DFT-HSE06 gives K₃In₂I₅ [C2/m] a unit cell volume of 899.4 Å³ and a number of formula units Z of 2.
DFT-PBEsol predicts that PtCu2 [I4/mmm] has a unit-cell volume of 75.27 Å³, a number of formula units Z of 2 and a volume per atom of 12.54 Å³.
DFT-r2SCAN predicts that PuNi₂Si₂ [I4/mmm] has a unit-cell volume of 150.0 Å³ and a number of formula units Z of 2.
rVV10 gives HfTiSe₂Te₂ [Cm] a volume of the unit cell of 325.7 Å³ and a number of formula units Z of 2.
r2SCAN+rVV10 gives PbTi2SnO6 [P4mm] a volume of the conventional unit cell of 129.5 Å³ and a number of formula units Z of 1.
r2SCAN-L gives B₃Sb₂P [Cmc2₁] a cell volume V of 375.8 Å³, a number of atoms in the cell of 24 and a volume per atom of 15.66 Å³.
r2SCAN+D4 gives Ga₂SeS [Pnma] a volume of the conventional unit cell of 372.3 Å³ and a number of formula units Z of 4.
DFT-PBEsol gives MgCdHgZnS4 [Pm] a cell volume of 182.5 Å³ and a number of formula units Z of 1.
DFT-PBE gives Ga2AlP3 [P3m1] a cell volume of 125.1 Å³, a number of formula units Z of 1 and a volume per atom of 20.85 Å³.
r2SCAN+rVV10 predicts that SrPb₃Se₄ [Pm3̄m] has a cell volume (8 atoms) of 234.2 Å³.
DFT-r2SCAN gives antiperovskite Ti₃TlC a conventional cell volume (Z = 1) of 76.30 Å³ and a volume per atom of 15.26 Å³.
r2SCAN+rVV10 predicts that P₄O₇S [Cm] has a volume of the unit cell of 422.6 Å³ and a number of formula units Z of 2.
rVV10 predicts that NbMoSe₂Te₂ [P3m1] has a cell volume (Z = 1) of 148.8 Å³ and a volume per atom of 24.80 Å³.
r2SCAN+rVV10 predicts that HfTaSe4 [C2/m] has a conventional cell volume (12 atoms) of 282.6 Å³.
BLYP gives perovskite KZnF3 [Pm-3m] a volume of the conventional unit cell (5 atoms) of 72.10 Å³ and a volume per atom of 14.42 Å³.
PET-MAD-S 1.6 (machine-learned potential) gives HfTiSi₄ [F222] a volume of the unit cell of 361.5 Å³ and a number of formula units Z of 4.
DFT-PBEsol predicts that CaNi₄Ga₃ [R3̄m] has a unit cell volume (hexagonal axes) of 347.3 Å³, a number of formula units Z of 3 and a volume per atom of 14.47 Å³.
PBE+U gives GdB3O6 [C2/c] a volume of the unit cell of 406.0 Å³ and a number of formula units Z of 4.
DFT-PBE gives NaC [Immm] a unit cell volume (8 atoms) of 144.6 Å³.
DFT-HSE06 predicts that Ta2MoW3 [Cmmm] has a unit-cell volume of 196.1 Å³ and a number of formula units Z of 2.
PET-OMat-S (machine-learned potential) gives Co₂RuO₄ [Imma] a unit cell volume of 289.9 Å³ and a number of atoms in the cell of 28.
GFN1-xTB (tight binding) predicts that Pb₃SeTe₂ [Cmmm] has a unit cell volume of 293.9 Å³ and a number of atoms in the cell of 12.
PET-MAD-S 1.6 (machine-learned potential) gives AlBNSb [R3m] a unit cell volume (hexagonal axes, 24 atoms) of 361.9 Å³ and a volume per atom of 15.08 Å³.
DFT-r2SCAN predicts that InGaO₃ [P6₁] has a unit-cell volume (Z = 6) of 475.8 Å³ and a volume per atom of 15.86 Å³.